Simulation summary

DFT (PBEsol) predicts that Pb₄SnS₄Te (I4mm) has an average volume per atom of 27.7 A^3/atom.
DFT (r2SCAN) gives Ca3Al2(SeO3)6 (R-3c) (at 600 K) a frequency below which phonons contribute 50% of κL in 100 nm grains of 52 cm-1 and a frequency below which phonons contribute 90% of κL in 100 nm grains of 125 cm-1.
r²SCAN+rVV10 predicts that Fm-3m Co2FeAl(111) on C2/c LaNbO4(22-1) (remark: this method failed a lab check: work of separation) has a work of separation of 1.98 J/m^2.
hybrid DFT (HSE06) gives CaBi₃Ru₄O₁₄ (C2) a theoretical band gap Eg of 0.00 eV.
DFT (r2SCAN) predicts that TbPtGa (Pnma) has an ε2 at 0.5 eV excluding the intraband (Drude) term of 69, an ε2 at 0.75 eV excluding the intraband (Drude) term of 60, an ε2 at 1 eV excluding the intraband (Drude) term of 42, an ε2 at 1.25 eV excluding the intraband (Drude) term of 26, an ε2 at 1.5 eV excluding the intraband (Drude) term of 16 and an ε2 at 2 eV excluding the intraband (Drude) term of 13.
MACE-MPA-0 (machine-learned potential) predicts that the Al_Ga defect in Heusler FeCo₂Ga (substitution level 1/8) has an energy of substitution of -0.45 eV.
DFT (PBEsol) predicts that FeNi4Zn3 (P4/mmm) (-1% biaxial strain in the (001) plane) has a density of states within about 0.2 eV of the Fermi energy of 0.525 states/eV per atom, a spin polarization near EF of -25.26 %, a maximum local spin moment of 2.521 μ_B, a spin-orbit-induced magnetic anisotropy energy (positive for an easy axis) of 0.025 meV/atom, a volumetric magnetocrystalline anisotropy Kmc (positive for easy axis, negative for easy plane) of 0.357 MJ/m³ and an orbital magnetic moment of the most magnetic element of 0.062 μ_B.
r²SCAN + spin-orbit coupling predicts that Mg2H3F (Cmcm) has a valence-band spin splitting of 0.00 meV, a valence-band spin-splitting coefficient α of 0.00 eV Å, a spin-orbit-induced spin splitting in the conduction band of 0.00 meV and a linear spin-splitting coefficient of the conduction band of 0.00 eV Å.